Formula & Symmetry & Case & Theory & Result \\
\hline
MgAl2O4 spinel & Fd-3m & -3% biaxial strain in the (001) plane & PBEsol & strain energy 14.55 meV/atom; direction-averaged in-plane stress σ_ip (positive for tension) -8.234 GPa \\
rhombohedral Al4C3 & R-3m & -1% biaxial strain in the (0001) plane & PBE & strain energy 3.167 meV/atom; direction-averaged in-plane stress σ_ip (positive for tension) -4.399 GPa \\
GaAlSb2 & P-4m2 & +0.75% biaxial strain in the (001) plane & PET-OMat-S+D3(BJ) (machine-learned potential) & strain energy 0.773 meV/atom; direction-averaged in-plane stress σ_ip (positive for tension) 0.564 GPa \\
wurtzite GaN & P63mc & -2.4% uniaxial strain along [1-100] & optB88-vdW & strain energy 5.827 meV/atom; uniaxial stress σ (positive in tension) -6.381 GPa \\
alpha-MoB2 & P6/mmm & -1% biaxial strain in the (0001) plane & PET-OMAD-S (machine-learned potential) & strain energy 2.439 meV/atom; direction-averaged in-plane stress σ_ip (positive for tension) -4.364 GPa \\
AlB2-type zirconium boride & P6/mmm, no. 191 & -0.5% biaxial strain in the (10-10) plane & MACE-MPA-0 (machine-learned potential) & strain energy 0.966 meV/atom; direction-averaged in-plane stress σ_ip (positive for tension) -2.975 GPa \\
NaNCO & R3m & -1.2% biaxial strain in the (0001) plane & MACE-MPA-0 (machine-learned potential) & strain energy 0.554 meV/atom; direction-averaged in-plane stress σ_ip (positive for tension) -0.504 GPa \\
zinc-blende InP & F-43m & +0.75% uniaxial strain along [001] & PBEsol & strain energy 0.251 meV/atom; uniaxial stress σ (positive in tension) 0.436 GPa \\
CdHgS2 & P-4m2 & +6.75% shear strain between [110] and [001] & PBE+D3(BJ) & strain energy 8.258 meV/atom; τ_shear 1.533 GPa \\
zinc blende ZnTe & - & +3% biaxial strain in the (001) plane & Stillinger-Weber (force field) & strain energy 11.37 meV/atom; direction-averaged in-plane stress σ_ip (positive for tension) 2.177 GPa \\
antifluorite Na2Se & Fm-3m & +0.5% biaxial strain in the (111) plane & RPBE & strain energy 0.231 meV/atom; direction-averaged in-plane stress σ_ip (positive for tension) 0.245 GPa \\
ScInAlN3 & P3m1 & +2% uniaxial strain along [0001] & PET-OMat-S (machine-learned potential) & strain energy 5.134 meV/atom; uniaxial stress σ (positive in tension) 7.520 GPa \\
c-boron monoarsenide & - & +2.25% biaxial strain in the (001) plane & GFN1-xTB (tight binding) & strain energy 12.71 meV/atom; direction-averaged in-plane stress σ_ip (positive for tension) 6.676 GPa \\
body-centered cubic potassium metal & - & -2.4% biaxial strain in the (110) plane, other dimensions held & MACE-MPA-0 (machine-learned potential) & strain energy 2.708 meV/atom; direction-averaged in-plane stress σ_ip (positive for tension) -0.248 GPa \\
zinc-blende CdTe & F-43m & -1.5% uniaxial strain along [001] & Stillinger-Weber (force field) & strain energy 0.781 meV/atom; uniaxial stress σ (positive in tension) -0.481 GPa \\
AlScN2 & R3m, no. 160 & +1.6% uniaxial strain along [1-100], other dimensions held & PET-MAD-S 1.6 (machine-learned potential) & strain energy 2.865 meV/atom; uniaxial stress σ (positive in tension) 4.493 GPa \\